Simulation summary

Q: What does r²SCAN give for PdGe2S2 in R-3?
A: The net magnetic moment is 0.00 μB/formula unit.